First-principles data

Calculations on an ultrathin sheet of monoclinic Mo2NbSSe5 (Cm, no. 8) (1 layer) with r2SCAN+D3(BJ) yield a cleavage energy of 0.48 J/m².

With HSE06+D3, we obtain for an ultrathin sheet of monoclinic Sn5S2Se8 (C2/m, no. 12) (1 layer) a cleavage energy of 0.21 J/m².

With r2SCAN+D3(BJ), we obtain for a sheet of ZrS2I2 (C2/m) (4 layers) a cleavage energy of 0.21 J/m².

With r2SCAN+D3(BJ), we obtain for an ultrathin sheet of monoclinic CrAgO3F (C2/m, no. 12) (1 layer) a cleavage energy of 0.44 J/m².